We ran r²SCAN on Li6CuB4O10 (space group P-1) and found that its percent expansion of the a axis for 1% volume expansion is 0.60, its axial strain ε_b (%) at a volume strain of 1% is 0.32 and its % change in c per 1% change in cell volume is 0.13.
When Hf2MoSiC4 (space group P3m1) (ordered P3m1 structure with 10% unlike-atom pairs) is calculated with r²SCAN, the formation energy per atom is -0.10 eV atom⁻¹.